Simulation summary

potassium calcium iodide (KCaI3) (space group R3c) (temperature: 300) was studied in Boltzmann equation in PET-MAD, on a structure that the potential relaxed and DFT didn't, where its mean width of the phonons, as a share of their frequency, at 300 K by the Boltzmann equation in a learned potential equals 8.90 %.